Q: What does PET-MAD-S 1.6 (machine-learned potential) give for ZnCaBaS3 [Cmcm]?
A: The unit cell volume is 590.7 Å³ and the number of atoms in the cell is 24.

Q: What does Stillinger-Weber (force field) give for Hg4TeSe3 [P-43m]?
A: The unit cell volume is 235.8 Å³, the number of formula units Z is 1 and the volume per atom is 29.48 Å³.

Q: What does r2SCAN give for Cr6MgP4 [P-6m2]?
A: The unit cell volume (11 atoms) is 152.6 Å³ and the volume per atom is 13.87 Å³.

Task: estimate the r2SCAN result for TiYO3I [C2/m].
Answer: unit cell volume 473.8 Å³ and number of formula units Z 4

Task: estimate the PBEsol result for AlGa3NP3 [Pmm2].
Answer: unit-cell volume (Z = 1) 141.6 Å³

Q: What does PET-OMAD-S (machine-learned potential) give for Au5Ir2 [C2/m]?
A: The cell volume is 224.9 Å³, the number of formula units Z is 2 and the volume per atom is 16.06 Å³.

Q: What does r2SCAN give for CdAu2SiSe4 [Pmn2_1]?
A: The volume of the conventional unit cell is 412.7 Å³ and the number of formula units Z is 2.

Task: estimate the r2SCAN result for SrMgZn3 [P42/mmc].
Answer: cell volume V (Z = 2) 218.1 Å³ and volume per atom 21.81 Å³

Task: estimate the r2SCAN result for Zn2Nb [I4/mmm].
Answer: conventional cell volume (6 atoms) 90.76 Å³

Q: What does rVV10 give for C12H16NiO2Te8 [P-1]?
A: The volume of the conventional unit cell (39 atoms) is 569.6 Å³.

Q: What does PBEsol give for Hg5S3Se2 [I-4m2]?
A: The unit cell volume (20 atoms) is 537.6 Å³ and the volume per atom is 26.88 Å³.

Q: What does r²SCAN+rVV10 give for Fe2BiAgO5 [P4/mmm]?
A: The cell volume V is 112.6 Å³, the number of atoms in the cell is 9 and the volume per atom is 12.51 Å³.

Task: estimate the PBEsol result for InSc4N5 [R-3m].
Answer: volume of the conventional unit cell (hexagonal axes, 30 atoms) 344.1 Å³

Q: What does PET-MAD-S 1.6 (machine-learned potential) give for PdLi2H2 [Fmmm]?
A: The volume of the conventional unit cell (20 atoms) is 195.8 Å³.

Task: estimate the r²SCAN+D4 result for AgICl2 [C2/m].
Answer: unit cell volume (Z = 2) 221.0 Å³

Q: What does r²SCAN+rVV10 give for Na2Ni4CuSn3 [I4/mmm]?
A: The cell volume (20 atoms) is 348.6 Å³.